Computed values

tetragonal ZnRh5Ni2Y2 (P4/mbm) was studied in DFT-r2SCAN, where its maximum ρλ over the transport axes equals 22.1 ×10⁻¹⁶ Ω m².